Ba4Ag2O (I4/mmm) was studied in r2SCAN meta-GGA, where its Ag-site V_zz equals 4.83 ×10²¹ V/m², its Ag-site field-gradient asymmetry parameter equals 0.00, its O-site V_zz equals 4.21 ×10²¹ V/m², its O-site field-gradient asymmetry parameter equals 0.00, its magnitude of the O quadrupole coupling constant equals 2.61 MHz and its highest-frequency O NQR line equals 0.782 MHz.
Within r2SCAN meta-GGA, Hf4ON (I41md) is found to have a volume-normalised absorption cross-section of a small spherical particle in water over 400–700 nm of 16 μm²/μm³ and a volume-normalised absorption cross-section of a small spherical particle in water over 700–1350 nm of 8.0 μm²/μm³.
Within PET-OMAD-S (machine-learned potential), Pb2CdSnS4 (Pmm2) is found to have a cell volume per atom of 23.6 Å³/atom.
Within r2SCAN meta-GGA, the (110) surface of Ta5Mo4Co (P4/mmm) (9.0 Å film) is found to have a workfunction of 4.71 eV.
BaSrRh4Sn2 (P-6m2) was studied in r2SCAN meta-GGA, where its density equals 7.44 g/cm^3.
Within r2SCAN meta-GGA, Ge3Si (P-4m2) is found to have a root-mean-square displacement of germanium along the c axis at 298 K of 0.081 Å, a square root of the mean-square displacement (MSD) of Ge along an axis normal to c at 298 K of 0.082 Å, a root-mean-square displacement of silicon along the c axis at 298 K of 0.081 Å and a square root of the mean-square displacement (MSD) of Si along an axis normal to c at 298 K of 0.082 Å.
Within r²SCAN shifted to the HSE06 gap, NaLi2InCl6 (R3) is found to have a static refractive index n(0) of 1.73, an optical dielectric constant of 2.99, a refractive index at 589 nm of 1.75, a long-wavelength Δn of 0.004, a birefringence Δn at 589 nm of 0.004 and a V_d of 39.
Within r²SCAN+rVV10, Cs2O (dicesium oxide) (P-3m1) is found to have a basal-plane hole effective mass of 2.1 m₀ and a c-axis hole effective mass of 1.3 m₀.
The point defect Vac_Au[0] (site 2 of 3) in MnAu7 (I4/mmm) (32 atoms per supercell) was studied in PBEsol+DMFT, where its long-time d-shell moment in the paramagnet (maximum over sites) equals 3.953 μ_B and its maximum short-time (τ = 0) d-shell moment equals 4.022 μ_B.
Ca2CrRuO6 (P21/c) was studied in HSE06 hybrid DFT, where its magnitude of the largest Cr magnetic moment within atomic spheres equals 2.35 μ_B, its magnitude of the largest Ru magnetic moment within atomic spheres equals 1.59 μ_B and its magnitude of the largest O magnetic moment within atomic spheres equals 0.11 μ_B.
Within r2SCAN meta-GGA, Li4P4O8N4H4·4H2O (P-1) is found to have a B_0 of 36 GPa.
Within r²SCAN's bands fitted to HSE06's (with spin-orbit coupling), HgZnGa4O8 (F-43m) (temperature: 300, bands: hse06, carriers: electrons, doping: 19) is found to have a SOC-included HSE06 gap of the input bands of 2.84 eV.
Within r²SCAN+rVV10, InSbS4 (P2/m) (at a temperature of 300 K) is found to have a median v_g (heat carriers, highest-κ direction) of 2.5 km/s and a median relaxation time τ of the heat carriers in the direction of maximum thermal conductivity of 15 ps.
Within r2SCAN meta-GGA, MgIr2Si2 (I4/mmm) is found to have a CIELAB lightness of 80, a CIE a* of -1, a b* value of 0.00 and a C* of 1.
Ag6(PF6)F6 (R-3) was studied in HSE06 hybrid DFT, where its magnitude of the largest Ag magnetic moment within atomic spheres equals 0.11 μ_B.
Within r²SCAN+U+rVV10, Ge2VI6 (C2/m) is found to have an in-plane electron mass of 0.45 m₀, a conduction-band density-of-states effective mass of 1.4 m₀, a conduction-band effective DOS at 300 K of 4.1e+19 cm^-3, an energy of the next same-spin conduction band above the lowest conduction band of 0.02 eV, an energy of the opposite-spin conduction band minimum above the CBM of 0.02 eV and an effective mass of holes of 1.3 m₀.
Within AM05, PbZn2O3 (Immm) (P = 10 GPa) is found to have a cell volume per atom of 11.7 Å³/atom.
Within r2SCAN meta-GGA, Ti5Nb2 (C2/c) is found to have a Nb-site V_zz of -3.44 ×10²¹ V/m², a Nb-site field-gradient asymmetry parameter of 0.37, a magnitude of the Nb quadrupole coupling constant of 26.6 MHz and a highest-frequency Nb NQR line of 4.38 MHz.
Within PET-MAD-S 1.6+D3(BJ) (machine-learned potential), InGa2Sb3 (I-4m2) (P = 3 GPa) is found to have a cell volume per atom of 28.7 Å³/atom.
CoMn5O12 (C2/m) (at a temperature of 300 K) was studied in r²SCAN+U+rVV10, where its Λ_median of heat-carrying phonons equals 86 nm, its median group velocity of heat-carrying phonons equals 5.2 km/s and its median phonon scattering time for heat-carrying modes equals 16 ps.
Interstitial H in MgSeO4 (Pnma) was studied in HSE06 hybrid DFT, where its transition level (+/−) above E_v equals 3.42 eV and its transition level (+/−) below E_c equals 2.21 eV.
Within SevenNet-0 (machine-learned potential), CaPtGe (Imm2) (P = 4.5 GPa) is found to have a wavenumber of the lowest-lying optical phonon at the Brillouin zone centre (negative if imaginary) of 62.71 cm^-1.
Within r2SCAN meta-GGA, NiAg5 (Cmmm) is found to have a cell volume per atom of 16.1 Å³/atom.
Pd5Ga3 (Pbam) was studied in r2SCAN meta-GGA, where its CIELAB lightness equals 81, its CIE a* equals 0.00, its b* value equals 6 and its C* equals 6.